First-principles data

According to DFT (PBEsol), Nb₆FePd (Pm3̄, no. 200) has a unit cell volume of 130.5 Å³ and a number of atoms in the cell of 8.

At the DFT (LDA) level, manganese phosphorus triselenide (R3̄, no. 148) (remark: not the ground state) shows a unit cell volume (hexagonal axes) of 636.8 Å³, a number of atoms in the cell of 30 and a volume per atom of 21.23 Å³.

According to DFT (PBEsol), B3 aluminium phosphide has a unit cell volume (Z = 4) of 163.4 Å³ and a volume per atom of 20.43 Å³.

At the DFT (r2SCAN) level, Ti₂Sn₃O₁₀ (Cmm2, no. 35) shows a unit cell volume of 685.3 Å³ and a number of formula units Z of 4.